DFT results

With DFT (r2SCAN), we obtain for CrTi₂ (space group I4/mmm) a unit-cell volume of 90.66 Å³ and a number of formula units Z of 2.

Calculations on ordered Hf₀.₂₅Zr₀.₅Ti₀.₂₅Si (space group Pm) with DFT-PBE yield a unit-cell volume of 135.6 Å³, a number of atoms in the cell of 8 and a volume per atom of 16.94 Å³.

Calculations on Rb2KTa3O9 (space group P3m1) with DFT (LDA) yield a unit-cell volume of 190.2 Å³, a number of atoms in the cell of 15 and a volume per atom of 12.68 Å³.

Calculations on HfO₈PoSi₂ (space group C2/m) with DFT (r2SCAN) yield a unit-cell volume of 311.0 Å³, a number of atoms in the cell of 24 and a volume per atom of 12.96 Å³.